DFT results

- Zn7Ga5 (C2/m): DFT-r2SCAN volume-normalised absorption cross-section of a small spherical particle in water over 400–700 nm 3.3 μm²/μm³, volume-normalised absorption cross-section of a small spherical particle in water over 700–1350 nm 1.4 μm²/μm³
- Ba2InAl (Amm2): DFT-r2SCAN volume-normalised absorption cross-section of a small spherical particle in water over 400–700 nm 21 μm²/μm³, volume-normalised absorption cross-section of a small spherical particle in water over 700–1350 nm 7.0 μm²/μm³
- Zr3Cu2Al4 (C2/m): DFT-r2SCAN volume-normalised absorption cross-section of a small spherical particle in water over 400–700 nm 15 μm²/μm³, volume-normalised absorption cross-section of a small spherical particle in water over 700–1350 nm 5.9 μm²/μm³
- SrMgPt2Al (I-4m2, no. 119): DFT-r2SCAN volume-normalised absorption cross-section of a small spherical particle in water over 400–700 nm 25 μm²/μm³, volume-normalised absorption cross-section of a small spherical particle in water over 700–1350 nm 6.1 μm²/μm³
- Bi2Ta3Se6 (P63/mcm, no. 193): r2SCAN+rVV10 volume-normalised absorption cross-section of a small spherical particle in water over 400–700 nm 12 μm²/μm³, volume-normalised absorption cross-section of a small spherical particle in water over 700–1350 nm 5.1 μm²/μm³
- LaSc3Au2 (Pmc21, no. 26): DFT-r2SCAN volume-normalised absorption cross-section of a small spherical particle in water over 400–700 nm 20 μm²/μm³, volume-normalised absorption cross-section of a small spherical particle in water over 700–1350 nm 5.4 μm²/μm³
- CaPd6In5 (Cmmm, no. 65): DFT-r2SCAN volume-normalised absorption cross-section of a small spherical particle in water over 400–700 nm 27 μm²/μm³, volume-normalised absorption cross-section of a small spherical particle in water over 700–1350 nm 5.1 μm²/μm³
- Sc2MgInN (P4/mmm, no. 123): DFT-r2SCAN volume-normalised absorption cross-section of a small spherical particle in water over 400–700 nm 13 μm²/μm³, volume-normalised absorption cross-section of a small spherical particle in water over 700–1350 nm 5.2 μm²/μm³
- NaSn5 (P-421m, no. 113): DFT-r2SCAN volume-normalised absorption cross-section of a small spherical particle in water over 400–700 nm 12 μm²/μm³, volume-normalised absorption cross-section of a small spherical particle in water over 700–1350 nm 5.3 μm²/μm³
- Sc2RuB6 (Pbam, no. 55): DFT-r2SCAN volume-normalised absorption cross-section of a small spherical particle in water over 400–700 nm 11 μm²/μm³, volume-normalised absorption cross-section of a small spherical particle in water over 700–1350 nm 3.4 μm²/μm³
- LaPd (Cmcm, no. 63): DFT-r2SCAN volume-normalised absorption cross-section of a small spherical particle in water over 400–700 nm 19 μm²/μm³, volume-normalised absorption cross-section of a small spherical particle in water over 700–1350 nm 7.8 μm²/μm³
- ordered Ga0.7Al0.3 (P-1, no. 2): DFT-r2SCAN volume-normalised absorption cross-section of a small spherical particle in water over 400–700 nm 3.4 μm²/μm³, volume-normalised absorption cross-section of a small spherical particle in water over 700–1350 nm 1.1 μm²/μm³
- GaGeTe3 (Cmc21): r2SCAN+rVV10 volume-normalised absorption cross-section of a small spherical particle in water over 400–700 nm 7.0 μm²/μm³, volume-normalised absorption cross-section of a small spherical particle in water over 700–1350 nm 4.9 μm²/μm³
- CoNi4Rh4 (I4/mmm, no. 139): DFT-r2SCAN volume-normalised absorption cross-section of a small spherical particle in water over 400–700 nm 11 μm²/μm³, volume-normalised absorption cross-section of a small spherical particle in water over 700–1350 nm 2.5 μm²/μm³
- Y2Ir3Al9 (Cmcm, no. 63): DFT-r2SCAN volume-normalised absorption cross-section of a small spherical particle in water over 400–700 nm 9.4 μm²/μm³, volume-normalised absorption cross-section of a small spherical particle in water over 700–1350 nm 6.1 μm²/μm³
- AgBiSn2S4 (P2/m, no. 10): DFT-r2SCAN volume-normalised absorption cross-section of a small spherical particle in water over 400–700 nm 12 μm²/μm³, volume-normalised absorption cross-section of a small spherical particle in water over 700–1350 nm 2.7 μm²/μm³
- YPdIn4 (Cmcm, no. 63): DFT-r2SCAN volume-normalised absorption cross-section of a small spherical particle in water over 400–700 nm 12 μm²/μm³, volume-normalised absorption cross-section of a small spherical particle in water over 700–1350 nm 3.8 μm²/μm³
- DyMo6S8 (R-3): DFT-r2SCAN volume-normalised absorption cross-section of a small spherical particle in water over 400–700 nm 8.0 μm²/μm³, volume-normalised absorption cross-section of a small spherical particle in water over 700–1350 nm 1.1 μm²/μm³
- Ta2Si (I4/mcm, no. 140): DFT-r2SCAN volume-normalised absorption cross-section of a small spherical particle in water over 400–700 nm 11 μm²/μm³, volume-normalised absorption cross-section of a small spherical particle in water over 700–1350 nm 5.3 μm²/μm³
- Hf3Mo2Pd (Cmmm, no. 65): DFT-r2SCAN volume-normalised absorption cross-section of a small spherical particle in water over 400–700 nm 15 μm²/μm³, volume-normalised absorption cross-section of a small spherical particle in water over 700–1350 nm 4.7 μm²/μm³
- CaMg5Au2 (Immm, no. 71): DFT-r2SCAN volume-normalised absorption cross-section of a small spherical particle in water over 400–700 nm 18 μm²/μm³, volume-normalised absorption cross-section of a small spherical particle in water over 700–1350 nm 3.1 μm²/μm³
- Ti2CSe (R3m, no. 160): DFT-r2SCAN volume-normalised absorption cross-section of a small spherical particle in water over 400–700 nm 13 μm²/μm³, volume-normalised absorption cross-section of a small spherical particle in water over 700–1350 nm 5.7 μm²/μm³
- cubic perovskite BaRuO3: DFT-r2SCAN volume-normalised absorption cross-section of a small spherical particle in water over 400–700 nm 9.1 μm²/μm³, volume-normalised absorption cross-section of a small spherical particle in water over 700–1350 nm 28 μm²/μm³
- La2Rh4SnP3 (P-4m2): DFT-r2SCAN volume-normalised absorption cross-section of a small spherical particle in water over 400–700 nm 17 μm²/μm³, volume-normalised absorption cross-section of a small spherical particle in water over 700–1350 nm 6.4 μm²/μm³